Simulation summary

hexagonal YScH6O6 (space group P-6, hexagonal) by MACE-MPA-0 (machine-learned potential) → unit cell volume (14 atoms) 117.5 Å³
HfTi2N3 (space group Immm) by r2SCAN → unit cell volume (12 atoms) 123.4 Å³
BaCdZnAs2 (space group Cmme) by r²SCAN+rVV10 → unit cell volume 488.2 Å³, number of formula units Z 4
B3 BeTe by RPBE → unit cell volume (Z = 4) 187.0 Å³, volume per atom 23.37 Å³
tetragonal Cs3NbO4 (space group I-42m, tetragonal) by HSE06 → unit cell volume 444.3 Å³, number of atoms in the cell 16
orthorhombic KAuO2 (space group Pmmm, orthorhombic) by r²SCAN+rVV10 → unit cell volume 61.52 Å³, number of atoms in the cell 4
monoclinic ordered Ge0.75Sn0.25 (space group P2/m, monoclinic) by r2SCAN → unit cell volume (8 atoms) 206.5 Å³
LuScAs2O8 (space group I-4) by optB88-vdW → unit cell volume 264.6 Å³, number of formula units Z 2